{"formula": "Ga₈Ir₇", "sg": "Pmmm, no. 47", "xc": "r²SCAN", "volume of the unit cell (Z = 1) [Å³]": 216.0}
{"formula": "PbSSeSn", "sg": "R3m, no. 160", "xc": "r²SCAN", "volume of the conventional unit cell (hexagonal axes, 12 atoms) [Å³]": 323.7}
{"formula": "ordered LiBa₀.₅Ca₀.₅Sb", "sg": "P3̄m1, no. 164", "xc": "HSE06", "volume of the unit cell (6 atoms) [Å³]": 167.1}
{"formula": "rock-salt SSc", "sg": "Fm3̄m, no. 225", "xc": "PBE", "conventional cell volume (Z = 4) [Å³]": 141.8, "volume per atom [Å³]": 17.72}